Calculated properties

Crystal & Symmetry & lab value & Theory & Result \\
\hline
NaSrBrCl2 & P63mc & - & DFT (PBEsol) & crystal density 2.88 g/cm3 \\
GdRh$_3$ & P6$_3$/mmc, #194 & - & DFT (r2SCAN) & crystal density 11.21 g/cm3; decomposition energy (negative if stable) -12 meV atom⁻¹; energy of cohesion 5.65 eV atom⁻¹; DOS at the Fermi level 0.83 per eV per atom \\
AlB2-type LuB2 & P6/mmm & density = 9.76 g/cm³ (AlB2 type, calculated from lattice constants), a = 3.246, c = 3.704 Å (hexagonal) & DFT (PBEsol) & crystal density 10.02 g/cm3; average distance from each atom to its closest neighbor 2.103 Å; lattice constant a 3.212 Å; unit-cell edge length c 3.647 Å; mean distance between the lutetium site and the 12 closest atoms 2.601 Å \\
BaCa$_2$F$_6$ & C2/c, #15 & - & DFT (r2SCAN) & crystal density 3.96 g/cm3; decomposition energy (negative if stable) 52 meV atom⁻¹; energy of cohesion 5.45 eV atom⁻¹ \\